DFT results

Mg6Ag2Zn (space group Immm) by r²SCAN => E above hull 54 meV atom⁻¹, E_coh 2.03 eV per atom, electronic density of states at the Fermi level N(E_F) 0.29 per eV per atom, Sommerfeld constant without mass enhancement 6.12 mJ/(mol K²), calculated density 3.91 g/cm³
CrB3 (space group R-3m) by GGA-PBEsol => softest optical mode frequency at q = 0 (negative if unstable) 282.8 cm^-1, average linear thermal expansion coefficient at room temperature 2.877 ×10⁻⁶ K⁻¹, macroscopic Grüneisen parameter at room temperature 0.702, isobaric heat capacity C_p at room temperature 58.28 J/(mol K), third-law entropy at 298.15 K 38.880 J/(mol K)
CuAgO2 (space group Pmna) by PBEsol+DMFT => coefficient of the T-linear term in the electronic heat capacity 10.904 mJ/(mol K²)
Nb5V3S20 (space group Cm) by r2SCAN+rVV10 => E above hull 0.0 meV atom⁻¹, E_coh 4.98 eV per atom, electronic density of states at the Fermi level N(E_F) 0.08 per eV per atom, Sommerfeld constant without mass enhancement 5.3 mJ/(mol K²), calculated density 3.89 g/cm³